DFT results

[hybrid DFT (HSE06)] ScZnAlO4 (Imma): theoretical smallest direct gap = 5.176 eV